| Formula | Symmetry | System | Functional | Remark | Result |
|---|---|---|---|---|---|
| Pd₃Rh | Pmmn | - | DFT-PBEsol | - | heat of formation 0.12 eV/atom |
| In₂Sb₄Se₄Te₅ | - | nanosheet | DFT-HSE06 | doubtful | ionisation energy 5.45 eV |
| RhO₂H | Pmn2₁ | - | DFT-r2SCAN | - | Rh phonon band center 255 cm-1; O phonon band center 539 cm-1; H phonon band center 1514 cm-1 |
| SnPb₃O₅ | P2₁ | - | DFT-HSE06 | - | calculated E_g^dir 3.48 eV |